r²SCAN+rVV10 gives LaInSnBi [Pmmm] a Bi 6s-band center vs. EF (occupied states) of -11.04 eV, a n(Bi 6p) per atom summed over filled states of 3.1 and a Bi 6p-band center vs. EF (occupied states) of -2.84 eV.